We ran r²SCAN on BaVC [P4/nmm, #129] and found that its volume of the unit cell is 475.6 Å³ and its number of formula units Z is 6.
We ran LDA on TiCl3 [P-31m] and found that its conventional cell volume is 166.6 Å³, its number of formula units Z is 2 and its volume per atom is 20.82 Å³.
We ran optPBE-vdW on Pt₃Sn [P6₃/mmc, #194] and found that its cell volume V is 136.3 Å³, its number of formula units Z is 2 and its volume per atom is 17.04 Å³.
We ran vdW-DF-cx on ScPt₂Ga [P4/mmm, #123] and found that its conventional cell volume (4 atoms) is 64.89 Å³.